Simulation summary

At the r2SCAN+rVV10 level, thiogallate-type cadmium aluminum selenide (absolute temperature 300 K) shows a lattice thermal conductivity of 4.7 W/m·K, an isotopically pure lattice thermal conductivity of 4.8 W/m·K, a phonon thermal conductivity for a grain size of 100 nm of 2.4 W/m·K, a lattice component of thermal diffusivity of 3.2 mm²/s, a volumetric heat capacity at constant volume of 1.48 MJ/(m³ K) and a heat-capacity-weighted anharmonic phonon linewidth as a percentage of frequency of 1.0.

At the r2SCAN meta-GGA level, WZn3N4 [I-42m] (absolute temperature 300 K) shows a lattice thermal conductivity of 43 W/m·K, an isotopically pure lattice thermal conductivity of 48 W/m·K, a phonon thermal conductivity for a grain size of 100 nm of 17 W/m·K, a lattice component of thermal diffusivity of 17 mm²/s, a volumetric heat capacity at constant volume of 2.57 MJ/(m³ K) and a heat-capacity-weighted anharmonic phonon linewidth as a percentage of frequency of 0.55.

According to r2SCAN meta-GGA, β-sodium aluminate (absolute temperature 300 K) has a lattice thermal conductivity of 8.9 W/m·K, an isotopically pure lattice thermal conductivity of 8.9 W/m·K, a phonon thermal conductivity for a grain size of 100 nm of 5.5 W/m·K, a lattice component of thermal diffusivity of 3.6 mm²/s, a volumetric heat capacity at constant volume of 2.43 MJ/(m³ K) and a heat-capacity-weighted anharmonic phonon linewidth as a percentage of frequency of 1.8.

According to r2SCAN meta-GGA, HfDy2S5 [Pnma] (absolute temperature 600 K) has a κ_lat (a axis) of 1.4 W/m·K, a lattice thermal conductivity along the b axis of 1.9 W/m·K and a κL,c of 1.8 W/m·K.

At the r2SCAN meta-GGA level, half-Heusler SnCoTa (absolute temperature 600 K) shows a lattice thermal conductivity of 11 W/m·K, an isotopically pure lattice thermal conductivity of 11 W/m·K, a phonon thermal conductivity for a grain size of 100 nm of 8.0 W/m·K, a lattice component of thermal diffusivity of 4.7 mm²/s, a volumetric heat capacity at constant volume of 2.35 MJ/(m³ K) and a heat-capacity-weighted anharmonic phonon linewidth as a percentage of frequency of 1.1.

According to r2SCAN meta-GGA, VYOSe2 [C2/m] (absolute temperature 300 K) has a κ_lat (a axis) of 3.2 W/m·K, a lattice thermal conductivity along the b axis of 4.1 W/m·K and a κL,c of 2.6 W/m·K.

At the r2SCAN meta-GGA level, Hf2N2Se [P63/mmc] (absolute temperature 600 K) shows a κ_lat (a axis) of 9.8 W/m·K, a lattice thermal conductivity along the b axis of 9.8 W/m·K and a κL,c of 4.3 W/m·K.

According to r2SCAN meta-GGA, BiInPt2Hf2 [I-42d] (absolute temperature 300 K) has a lattice thermal conductivity of 8.6 W/m·K, an isotopically pure lattice thermal conductivity of 8.6 W/m·K, a phonon thermal conductivity for a grain size of 100 nm of 4.7 W/m·K, a lattice component of thermal diffusivity of 4.7 mm²/s, a volumetric heat capacity at constant volume of 1.82 MJ/(m³ K) and a heat-capacity-weighted anharmonic phonon linewidth as a percentage of frequency of 0.49.